compound & symmetry & case & method & remark & result \\
\hline
TiMgSc₂B₄N₂ & R3̄m & - & a learned potential, harmonic, at constant volume, without any electrons' part, on a structure that the potential relaxed and DFT didn't & - & harmonic phonon heat capacity at 298 K calculated with a machine-learned potential 164 J/(mol K) \\
Hf2(CN2)N2 & P-3m1 & - & a learned potential, harmonic, at constant volume, without any electrons' part, on a structure that the potential relaxed and DFT didn't & - & harmonic phonon heat capacity at 298 K calculated with a machine-learned potential 118.3 J/(mol K) \\
Sn₂GaAg & P4/mmm & - & r2SCAN & - & ΔE_hull 190 meV/atom; crystal binding energy relative to isolated atoms 2.87 eV per atom; DOS at EF 0.36 per eV per atom; band value of the electronic specific heat coefficient 3.36 mJ/(mol K²); calculated density 7.72 g/cc; formation energy per atom including spin-orbit coupling 0.189 eV per atom \\
TiSnTe4 & P3m1 & - & PBEsol+DMFT & - & electronic specific-heat coefficient γ 6.630 mJ/(mol K²) \\
AlYOx glass (Al:Y = 62:38) & - & - & r²SCAN+rVV10 & a learned potential made the glass & vibrational entropy at 300 K 1.98 k_B per atom; zero-point vibrational energy 79.0 meV/atom \\
RhCoScSi₂ & I4̄m2 & - & r2SCAN & - & ΔE_hull 23 meV/atom; crystal binding energy relative to isolated atoms 5.59 eV per atom; DOS at EF 0.45 per eV per atom; band value of the electronic specific heat coefficient 5.35 mJ/(mol K²); calculated density 6.04 g/cc \\
Au₅MgAs & P4/mmm & - & r2SCAN & - & ΔE_hull 115 meV/atom; crystal binding energy relative to isolated atoms 3.23 eV per atom; DOS at EF 0.32 per eV per atom; band value of the electronic specific heat coefficient 5.25 mJ/(mol K²); calculated density 13.84 g/cc; formation energy per atom including spin-orbit coupling -0.136 eV per atom \\
CoGe₂ & Fm3̄m & - & PBEsol+DMFT & - & electronic specific-heat coefficient γ 3.354 mJ/(mol K²) \\
InSbSe & Cm & - & r²SCAN+rVV10 & - & CV at 50 K 33.9 J/(mol K); CV at 100 K 56.4 J/(mol K); CV at 200 K 69.0 J/(mol K); CV at 298 K 72.0 J/(mol K); CV at 600 K 74.1 J/(mol K); CV at 1000 K 74.7 J/(mol K) \\
TiAgGa & P63/mmc & +0.5% biaxial strain in the (0001) plane & PBEsol+DMFT & - & electronic specific-heat coefficient γ 10.524 mJ/(mol K²) \\
Ni3Sn-type AlLa₃ & - & temperature: 300 & self-consistent phonons (a learned potential corrected by r²SCAN, on DFT's structure as the potential relaxed it when warm) & - & vibrational entropy at 300 K by SCPH in a potential corrected to r2SCAN 187.6 J/(mol K); lowest temperature of dynamical stability from SCPH with an r2SCAN-corrected MLIP 0.0 K; σ^A (300 K, SCPH, r2SCAN-corrected MLIP, no zero-point motion) 0.25 \\
AuInSn & F-43m & - & PBEsol & - & isotropically averaged linear thermal expansion coefficient (TEC) at 300 K 15.70 10⁻⁶/K; macroscopic Grüneisen parameter at 300 K 2.059; Cp at 300 K 76.26 J/(mol K); entropy (298.15 K) 142.71 J/(mol K); lowest zone-center optical phonon frequency (negative if imaginary) 115.4 cm-1 \\
PdIrHf₂ & Cmcm & - & r2SCAN & - & ΔE_hull 10 meV/atom; crystal binding energy relative to isolated atoms 6.86 eV per atom; DOS at EF 0.56 per eV per atom; band value of the electronic specific heat coefficient 5.24 mJ/(mol K²); calculated density 14.89 g/cc; formation energy per atom including spin-orbit coupling -0.877 eV per atom \\
LiTiPtGa & P4/nmm & - & PBEsol+DMFT & - & electronic specific-heat coefficient γ 3.824 mJ/(mol K²) \\
Tb₂B₂C₃ & Cmmm & - & r2SCAN & - & ΔE_hull 120 meV/atom; DOS at EF 0.14 per eV per atom; band value of the electronic specific heat coefficient 2.24 mJ/(mol K²); calculated density 7.52 g/cc \\
L12 Ni₃Ge & - & - & r²SCAN+DMFT at 600 K with a fixed double counting & - & magnetic-ion contribution to the states at the poorer edge of the DMFT gap (0 if there is no gap or a wide band sets it) 0.00 %; electronic heat capacity coefficient by DMFT 7.72 mJ/(mol K²) \\